Simulation summary

We ran GGA-PBEsol on LaOs2B2 (Fddd) and found that its cell volume is 603.6 Å³ and its number of atoms in the cell is 40. When tetragonal BaInSr$_2$ (P4mm) is calculated with HSE, the cell volume (4 atoms) is 191.0 Å³ and the volume per atom is 47.75 Å³. We ran r2SCAN+rVV10 on C22H32NiO4P2S4 (P-1) and found that its unit cell volume (Z = 1) is 646.1 Å³. When monoclinic Y2O3 (C2/m) is calculated with PET-OMAD-S (machine-learned potential), the conventional cell volume (Z = 6) is 404.1 Å³. We ran rev-vdW-DF2 on monoclinic AuBrF (C2/m) and found that its unit cell volume (24 atoms) is 536.4 Å³ and its volume per atom is 22.35 Å³. We ran rVV10 on monoclinic C$_4$H$_8$N$_2$S$_4$ (C2/m) and found that its cell volume V is 499.5 Å³ and its number of formula units Z is 2. We ran r²SCAN on cubic MgRhRuSb (F-43m) and found that its volume of the conventional unit cell is 246.1 Å³ and its number of atoms in the cell is 16. We ran PET-OMat-S (machine-learned potential) on orthorhombic CoMnPtV (Pmmm) and found that its unit-cell volume (Z = 1) is 49.62 Å³. When CsKSe3 (Cmc21) is calculated with PET-MAD-S 1.6 (machine-learned potential), the unit-cell volume (Z = 4) is 698.9 Å³. We ran r²SCAN on triclinic C$_2$K$_6$O$_8$ (P1) and found that its cell volume V (16 atoms) is 267.5 Å³. We ran r²SCAN on orthorhombic AlAuCa (Pnma) and found that its volume of the conventional unit cell is 254.9 Å³ and its number of formula units Z is 4. We ran r²SCAN on monoclinic C$_3$Pb$_5$Si$_4$ (Pm) and found that its unit cell volume (12 atoms) is 277.8 Å³. When orthorhombic Se$_2$SnSr (Pmc2$_1$) is calculated with r2SCAN+rVV10, the cell volume (Z = 2) is 222.5 Å³. We ran LAK on rhombohedral Al$_3$O$_6$Sc (R-3) and found that its unit cell volume (hexagonal axes, Z = 6) is 589.1 Å³. We ran vdW-DF-cx on PtAg3 (Pm-3m) and found that its unit cell volume is 65.73 Å³ and its number of formula units Z is 1. We ran r²SCAN on rhombohedral BaGa$_{12}$Rh$_6$ (R-3m) and found that its cell volume V (hexagonal axes, Z = 3) is 970.7 Å³.